The Pd 3d core level of PdSeO3 [P21/m] (reference: palladium, in space group 225) was studied in r²SCAN, where its initial-state core-level shift equals 0.08 eV. Within GGA-PBEsol, cesium platinum telluride (Cs2Pt3Te4) [Fmmm] is found to have a B0 of 18 GPa. B1 ScN was studied in r2SCAN0, where its ΔEf equals -2.25 eV atom⁻¹. Experiment gives ScN (Fm-3m) a formation enthalpy of -285 kJ/mol (298 K). A chlorine-on-selenium substitution (ClSe) in Ba2B4Se13 [P21/c] (4e site at (0.46, 0.23, 0.94), most favorable growth conditions for the defect) was studied in r2SCAN with HSE06 band edges, where its formation energy (EF = Eg/2) equals 1.06 eV.